We ran an optimally tuned hybrid (PBE-based) on sphalerite ZnTe and found that its SR exact-exchange weight from optimal tuning is 31.2 % and its Wannier spread Ω of the orbital used for tuning is 3.52 Å².
We ran an optimally tuned hybrid (PBE-based) on Sr3CaNb2O9 (P-3c1) and found that its SR exact-exchange weight from optimal tuning is 24.0 % and its Wannier spread Ω of the orbital used for tuning is 1.27 Å².
We ran an optimally tuned hybrid (PBE-based) on SrIn2O4 (Pnma) and found that its SR exact-exchange weight from optimal tuning is 23.5 % and its Wannier spread Ω of the orbital used for tuning is 1.24 Å².
We ran an optimally tuned hybrid (PBE-based) on anti-Ruddlesden-Popper Ca4Sb2O and found that its SR exact-exchange weight from optimal tuning is 33.6 % and its Wannier spread Ω of the orbital used for tuning is 3.68 Å².
We ran an optimally tuned hybrid (PBE-based) on TlSnBrF2 (Ima2) and found that its SR exact-exchange weight from optimal tuning is 36.4 % and its Wannier spread Ω of the orbital used for tuning is 2.23 Å².
When Sr2Ca(BO3)2 (C2/m) is calculated with an optimally tuned hybrid (PBE-based), the SR exact-exchange weight from optimal tuning is 32.7 % and the Wannier spread Ω of the orbital used for tuning is 1.07 Å².
When ilmenite-type LiNbO3 (R-3) is calculated with an optimally tuned hybrid (PBE-based), the SR exact-exchange weight from optimal tuning is 23.2 % and the Wannier spread Ω of the orbital used for tuning is 1.09 Å².
When HfSn2S6 (P-3m1) is calculated with an optimally tuned hybrid (PBE-based), the SR exact-exchange weight from optimal tuning is 28.7 % and the Wannier spread Ω of the orbital used for tuning is 2.34 Å².
When Na2TeO3 (P21/c) is calculated with an optimally tuned hybrid (PBE-based), the SR exact-exchange weight from optimal tuning is 28.0 % and the Wannier spread Ω of the orbital used for tuning is 0.95 Å².
We ran an optimally tuned hybrid (PBE-based) on Cs2CdTiSe4 (Fddd) and found that its SR exact-exchange weight from optimal tuning is 35.8 % and its Wannier spread Ω of the orbital used for tuning is 6.29 Å².
When LiYSe2 (R-3m) is calculated with an optimally tuned hybrid (PBE-based), the SR exact-exchange weight from optimal tuning is 36.3 % and the Wannier spread Ω of the orbital used for tuning is 2.50 Å².
When ScIn2GaCl6 (Fm-3m) is calculated with an optimally tuned hybrid (PBE-based), the SR exact-exchange weight from optimal tuning is 42.4 % and the Wannier spread Ω of the orbital used for tuning is 7.90 Å².
We ran an optimally tuned hybrid (PBE-based) on AgBS2 (I-42d) and found that its SR exact-exchange weight from optimal tuning is 25.9 % and its Wannier spread Ω of the orbital used for tuning is 2.05 Å².
When BaMg2Bi2 (P-3m1) is calculated with an optimally tuned hybrid (PBE-based), the SR exact-exchange weight from optimal tuning is 35.4 % and the Wannier spread Ω of the orbital used for tuning is 3.97 Å².
When CaInBr3 (Cmcm) is calculated with an optimally tuned hybrid (PBE-based), the SR exact-exchange weight from optimal tuning is 45.3 % and the Wannier spread Ω of the orbital used for tuning is 1.95 Å².
When ordered In0.5Al0.5O (I-42d) is calculated with an optimally tuned hybrid (PBE-based), the SR exact-exchange weight from optimal tuning is 42.1 % and the Wannier spread Ω of the orbital used for tuning is 2.57 Å².
We ran an optimally tuned hybrid (PBE-based) on BiSeI (Pnma) and found that its SR exact-exchange weight from optimal tuning is 34.0 % and its Wannier spread Ω of the orbital used for tuning is 2.96 Å².
We ran an optimally tuned hybrid (PBE-based) on KZnBe3F9 (P-6c2) and found that its SR exact-exchange weight from optimal tuning is 47.3 % and its Wannier spread Ω of the orbital used for tuning is 0.54 Å².
When Cs2PoSe3 (Cm) is calculated with an optimally tuned hybrid (PBE-based), the SR exact-exchange weight from optimal tuning is 31.5 % and the Wannier spread Ω of the orbital used for tuning is 4.53 Å².
When Cs2AgBiBr6 (Cmcm) is calculated with an optimally tuned hybrid (PBE-based), the SR exact-exchange weight from optimal tuning is 47.5 % and the Wannier spread Ω of the orbital used for tuning is 2.02 Å².
We ran an optimally tuned hybrid (PBE-based) on Cs2Pb2O3 (I213) and found that its SR exact-exchange weight from optimal tuning is 19.6 % and its Wannier spread Ω of the orbital used for tuning is 1.78 Å².
When NaCuSe (P4/nmm) is calculated with an optimally tuned hybrid (PBE-based), the SR exact-exchange weight from optimal tuning is 27.5 % and the Wannier spread Ω of the orbital used for tuning is 0.62 Å².
When Li4PbO4 (Cmcm) is calculated with an optimally tuned hybrid (PBE-based), the SR exact-exchange weight from optimal tuning is 24.7 % and the Wannier spread Ω of the orbital used for tuning is 1.05 Å².
When petedunnite (CaZnSi2O6) (C2/c) is calculated with an optimally tuned hybrid (PBE-based), the SR exact-exchange weight from optimal tuning is 34.1 % and the Wannier spread Ω of the orbital used for tuning is 0.88 Å².